{"formula": "Ca2Pt3Sb", "sg": "R-3m", "xc": "r2SCAN meta-GGA", "C_abs/V of a small sphere in water (400–700 nm) [μm²/μm³]": 25, "C_abs/V of a small sphere in water (700–1350 nm) [μm²/μm³]": 5.0}
{"formula": "Sr2Ti4O9F2", "sg": "C2/m", "xc": "r2SCAN meta-GGA", "compression modulus [GPa]": 132}
{"formula": "Pd5AgTe", "sg": "P4/mmm", "xc": "r2SCAN meta-GGA", "Im ε_inter at ħω = 3 eV": 10, "Im ε_inter at ħω = 5 eV": 4.0}
{"formula": "IrPdGe2", "sg": "Pmn21", "xc": "r2SCAN meta-GGA", "near-Fermi-level density of states (DOS, window half-width ≈ 0.4 eV) [states/eV per atom]": 0.212, "G_VRH [GPa]": 80.73, "VRH Young's modulus [GPa]": 208.9, "polycrystalline Poisson's ratio ν (Hill average)": 0.294, "longitudinal sound velocity v_l (polycrystalline) [km/s]": 4.868, "S-wave velocity of the polycrystalline material [km/s]": 2.629}